Task: estimate the TASK result for SrBe2PAs (I4mm).
Answer: hole effective mass (harmonic mean over directions) 0.295 m0